r2SCAN+SOC gives PdScMg2 (space group F-43m, No. 216) a cell volume V (16 atoms) of 300.6 Å³.
r2SCAN gives Sn2Ga2Ti (space group Amm2, No. 38) a cell volume V (150 atoms) of 3220 Å³.
r2SCAN gives HfCuTlSe3 (space group Cmcm, No. 63) a unit-cell volume (Z = 4) of 573.6 Å³.
GFN1-xTB (tight binding) gives In4P2AsSb (space group R3m) a unit cell volume (hexagonal axes) of 687.1 Å³ and a number of formula units Z of 3.
LDA gives PbMgSe2 (space group R3m, No. 160) a volume of the unit cell (hexagonal axes) of 373.4 Å³ and a number of atoms in the cell of 12.
r2SCAN+rVV10 gives NiCoZr2Sb2 (space group I-42d, No. 122) a cell volume V of 447.4 Å³ and a number of atoms in the cell of 24.
PBEsol predicts that MnTi4 (space group I4/m, No. 87) has a volume of the unit cell (10 atoms) of 150.6 Å³.
MACE-MPA-0 (machine-learned potential) predicts that InCu2GaO4 (space group P2/m, No. 10) has a volume of the conventional unit cell (8 atoms) of 103.2 Å³.
r2SCAN+U predicts that SnIn2CoO6 (space group R3, No. 146) has a unit-cell volume (hexagonal axes, 30 atoms) of 361.5 Å³ and a volume per atom of 12.05 Å³.
r2SCAN+rVV10 gives SmCsGeSe4 (space group P2_12_12_1, No. 19) a volume of the unit cell of 867.2 Å³ and a number of atoms in the cell of 28.
r2SCAN+rVV10 predicts that KNiO2 (space group Pmmn) has a unit cell volume of 109.9 Å³, a number of formula units Z of 2 and a volume per atom of 13.74 Å³.
HSE06 gives TaIr2Cu (space group Immm) a unit cell volume of 115.3 Å³ and a number of atoms in the cell of 8.
PBEsol predicts that alpha-bismuth triborate (space group C2, No. 5) has a unit cell volume of 233.0 Å³ and a number of formula units Z of 2.
r2SCAN predicts that GeTiO4 (space group P6_3mc, No. 186) has a cell volume V (12 atoms) of 270.5 Å³.
PBEsol predicts that FeSrN2 (space group P2_1/c, No. 14) has a cell volume V of 222.7 Å³ and a number of formula units Z of 4.
PBEsol+D3 predicts that ordered GaSe0.75S0.25 (space group P3m1, No. 156) has a unit cell volume (8 atoms) of 183.7 Å³.
rMS-RPBEl predicts that Ag2TiF6 (space group P-31m) has a volume of the unit cell of 141.8 Å³ and a number of formula units Z of 1.
PET-OMAD-S+D3(BJ) (machine-learned potential) predicts that Al2P2SeS5 (space group Cm, No. 8) has a unit-cell volume of 418.1 Å³ and a number of formula units Z of 2.
PBE predicts that RuReBaP2 (space group I-4m2, No. 119) has a unit cell volume (Z = 2) of 203.9 Å³.
r2SCAN gives Ca3Cu4Si2 (space group C2) a cell volume V (36 atoms) of 657.4 Å³.
PBE predicts that SrCd2As2 (space group C2/m) has a unit cell volume (10 atoms) of 263.9 Å³.
PET-OMat-S (machine-learned potential) gives Ti6MoFe (space group I4/mmm) a unit cell volume (Z = 2) of 254.3 Å³ and a volume per atom of 15.89 Å³.
PBE+D3(BJ) predicts that MoSSe (space group P6_3mc, No. 186) has a volume of the conventional unit cell of 110.4 Å³ and a number of atoms in the cell of 6.
PBEsol predicts that chalcopyrite zinc germanium arsenide (space group I-42d, No. 122) has a cell volume of 358.9 Å³, a number of formula units Z of 4 and a volume per atom of 22.43 Å³.